The (001) surface of Fe5B3 (I4/mcm) was studied in r2SCAN, where its surface formation energy equals 2.56 J m-2. Within vdW-DF2, trigonal Cd3Mg3SeTe5 (P3m1, #156) is found to have a cell volume per atom of 36.2 Å^3/atom. rhombohedral Ca2NaRbCl6 (R3, #146) was studied in r2SCAN+rVV10, where its abs(CQ) for Na equals 0.470 MHz and its highest nuclear quadrupole resonance frequency of sodium equals 0.235 MHz. Within r2SCAN with HSE06's shift, a-ZnSnWOx (Zn:Sn:W = 55:33:12) (remark: a learned potential made the glass) is found to have a calculated Tauc band gap of 3.255 eV and a refractive index (633 nm) of 2.065. Within r2SCAN+rVV10, NpO2Br2 (I4/mmm) is found to have a stiffness coefficient c11 of 234 GPa, a stiffness coefficient c12 of 17.0 GPa, a stiffness coefficient c13 of 6.2 GPa, a stiffness coefficient c33 of 23.9 GPa, a stiffness coefficient c44 of 8.8 GPa and a stiffness coefficient c66 of 15.9 GPa. Within r2SCAN+rVV10, the Ti2GaC(0001)/MoSe2(0001) interface (remark: this method failed a lab check: work of separation) is found to have a work of separation of 1.89 J m-2. Within HSE06 + SOC, cubic dicalcium stannide (Fm-3m, #225) is found to have an intrinsic electrical conductivity divided by the relaxation time at 600 K of 0.0021 ×10¹⁸ per Ω m s and an intrinsic electrical conductivity divided by the relaxation time at 900 K of 0.080 ×10¹⁸ per Ω m s. monoclinic CuIrSr6 (C2/m, #12) was studied in r2SCAN+rVV10, where its stiffness coefficient c11 equals 37.2 GPa, its stiffness coefficient c12 equals 8.1 GPa, its stiffness coefficient c13 equals 12.1 GPa, its stiffness coefficient c22 equals 24.9 GPa, its stiffness coefficient c23 equals 8.8 GPa and its stiffness coefficient c33 equals 33.9 GPa. Sr3MnNb2O9 (P-3m1) was studied in r2SCAN+U shifted to the HSE06 gap, where its refractive index perpendicular to the c axis at 589 nm equals 2.17 and its index of refraction for c-polarized light (589 nm) equals 2.15. Within SOGGA, tetragonal AgRh2Y3 (P4/mmm, #123) ((001) biaxial strain, ε = +1.5%) (remark: doubtful) is found to have a density of states within about 0.2 eV of the Fermi energy of 0.720 states/eV per atom and an energy relative to the unstrained structure of 3.054 meV atom⁻¹. A vacancy on the selenium sublattice in tetragonal InCuGeSe4 (I-4, #82) (at the chemical potential limit most favorable to the defect) was studied in r2SCAN+rVV10 with HSE06 band edges, where its formation energy with the Fermi level at midgap equals 1.66 eV. PrBr3 (P63/m) (at 300 K) was studied in r2SCAN+rVV10, where its median heat-carrier MFP equals 10 nm, its median group velocity of heat-carrying phonons equals 1.7 km/s and its median relaxation time of heat-carrying phonons equals 5.4 ps.